Computed values

When Ca3TlN (space group Pm-3m) is calculated with DFT (r2SCAN), the net moment per formula unit is 0.00 μB.
When hexagonal Hf2TaMn3 intermetallic (space group P63/mmc, hexagonal) is calculated with DFT-PBEsol, the net moment per formula unit is 0.00 μB.
We ran DFT (r2SCAN) on C14 Laves phase Re2Tb (remark: 4f moments left out) and found that its net moment per formula unit is 0.00 μB.
When K3CuPd2F9 (space group C2/m) is calculated with r2SCAN+U, the net moment per formula unit is 0.00 μB.
When monoclinic Co2Cu5 intermetallic (space group C2/m, monoclinic) is calculated with r2SCAN+rVV10 (remark: another spin order may be lower), the net moment per formula unit is 3.49 μB.
We ran optB88-vdW on tetragonal InMn2Rh3 intermetallic (space group P4/mmm, tetragonal) (remark: another spin order may be lower) and found that its net moment per formula unit is 8.39 μB.
When Li2BaSb2 (space group I4/mmm) is calculated with r2SCAN+rVV10, the net moment per formula unit is 0.00 μB.
We ran DFT (r2SCAN) on CoFeO(PO4) (space group Imma) and found that its net moment per formula unit is 1.51 μB.
When CrPd4 (space group I4/m) is calculated with hybrid DFT (HSE06) (remark: not the ground state), the net moment per formula unit is 3.65 μB.
We ran HSE06+D3 on SmInS3 (space group Pnma) (remark: 4f moments left out) and found that its net moment per formula unit is 0.00 μB.
We ran DFT (r2SCAN) on tetragonal yttrium nickel gallium germanide YNiGa3Ge (space group I4mm, tetragonal) and found that its net moment per formula unit is 0.00 μB.
We ran DFT (LDA) on orthorhombic Fe3Ni2 intermetallic (space group Pmna, orthorhombic) and found that its net moment per formula unit is 8.33 μB.